First-principles data

MnFeC2O6 in R-3 / r2SCAN+rVV10 (remark: another spin order may be lower) / net magnetisation: 9.0 μB per formula unit
gold nickel fluoride AuNiF6 in P-3, No. 147 / r²SCAN (remark: another spin order may be lower) / net magnetisation: 1.00 μB per formula unit
K-Au compound KAu in Cmcm, No. 63 / r²SCAN / net magnetisation: 0.00 μB per formula unit
potassium calcium bismuth oxide KCaBi2O6 in Pmc2_1, No. 26 / r²SCAN / net magnetisation: 0.00 μB per formula unit
Fe5Al4Si in P4/mmm / r²SCAN / net magnetisation: 2.74 μB per formula unit
L12 AuNi3 / PBEsol (remark: another spin order may be lower) / net magnetisation: 1.63 μB per formula unit
lithium titanium platinum arsenide LiTi2Pt3As3 in P3m1, No. 156 / r²SCAN / net magnetisation: 0.00 μB per formula unit
aluminum tungsten nitride Al2WN4 in R-3, No. 148 / r2SCAN+rVV10 / net magnetisation: 0.00 μB per formula unit
ScTi2Mn9 in R-3m / r²SCAN / net magnetisation: 6.62 μB per formula unit
Y3NiLi2Al3 in P-62m / TM (remark: another spin order may be lower) / net magnetisation: 0.88 μB per formula unit
GaSiCN in Pmc2_1, No. 26 / r²SCAN / net magnetisation: 0.00 μB per formula unit
HfF in R-3m / r2SCAN+rVV10 / net magnetisation: 0.00 μB per formula unit
lanthanum nickel arsenide LaNiAs2 in P4/nmm, No. 129 / r2SCAN+rVV10 / net magnetisation: 0.00 μB per formula unit
manganese mercury telluride MnHgTe2 in R-3m, No. 166 / HSEsol (remark: another spin order may be lower) / net magnetisation: 3.38 μB per formula unit
Mg3Be4As4Se in R-3m, No. 166 / r2SCAN+rVV10 / net magnetisation: 0.00 μB per formula unit
BaCoTe2O8 in C2/m, No. 12 / PBEsol (remark: other calculations of this phase find no net moment) / net magnetisation: 3.01 μB per formula unit
titanium gold thallium carbide Ti4Au3TlC2 in P-6m2, No. 187 / r2SCAN+rVV10 / net magnetisation: 0.00 μB per formula unit
samarium cobalt germanide SmCo2Ge2 in I4/mmm, No. 139 / r²SCAN (remark: other calculations of this phase find no net moment) / net magnetisation: 5.77 μB per formula unit
Pd-Cu compound Pd3Cu4 in R-3m, No. 166 / r²SCAN / net magnetisation: 0.00 μB per formula unit
europium gold antimonide EuAuSb in P6_3/mmc, No. 194 / LAK / net magnetisation: 7.0 μB per formula unit
potassium bismuth telluride KBi2Te4 in R-3m, No. 166 / r²SCAN / net magnetisation: 0.00 μB per formula unit
Zn2InPS2 in Imm2, No. 44 / r2SCAN+rVV10 / net magnetisation: 0.00 μB per formula unit
nickel germanide Ni5Ge3 in C2/c, No. 15 / r²SCAN / net magnetisation: 0.00 μB per formula unit
Cs-Ag-Sn compound Cs6AgSn8 in R-3, No. 148 / r2SCAN+rVV10 / net magnetisation: 0.93 μB per formula unit
CrNi2Pd in P4/mmm / optB88-vdW / net magnetisation: 2.23 μB per formula unit
CaSnTe2 in Pm / r2SCAN+rVV10 / net magnetisation: 0.00 μB per formula unit
niobium vanadium carbide Nb7VC8 in Fm-3m, No. 225 / r²SCAN / net magnetisation: 0.82 μB per formula unit
Zn2B2O5 in P-1, No. 2 / r²SCAN / net magnetisation: 0.00 μB per formula unit
Na-Li-Ni-Ga compound NaLiNi2Ga3 in R3m, No. 160 / r²SCAN / net magnetisation: 0.00 μB per formula unit
molybdenum iron phosphide MoFeP in P-62m, No. 189 / r²SCAN / net magnetisation: 0.00 μB per formula unit
zirconium osmium silicide Zr6Os7Si5 in P-62m, No. 189 / PBE / net magnetisation: 0.00 μB per formula unit
SrCaO2 in R-3m / HSE06 / net magnetisation: 0.00 μB per formula unit